Calculations on Sr5Mg [R32, no. 155] with r2SCAN yield a direction-averaged Drude plasma frequency of 2.336 eV, a basal-plane Drude plasma energy ħω_p of 1.898 eV, an intraband plasma energy for polarisation parallel to the c axis of 3.027 eV, an orientation-averaged ρλ product of 30.40 10⁻¹⁶ Ω m², a ρλ figure of merit for basal-plane transport of 44.11 10⁻¹⁶ Ω m² and an out-of-plane (c-axis) ρλ product of 18.75 10⁻¹⁶ Ω m².